Computed values

At the r2SCAN+rVV10 level, RbBiTe₂ in R-3m shows a net spin moment of 0.00 μB/atom. At the r2SCAN meta-GGA level, Ba₂La₂ZnW₂O₁₂ in R-3 shows a net spin moment of 0.00 μB/atom. At the r2SCAN meta-GGA level, Ta2MoB2 in P4/mbm shows a net spin moment of 0.00 μB/atom. According to r2SCAN meta-GGA, Be₂ZnP₂ in R3m has a net spin moment of 0.00 μB/atom.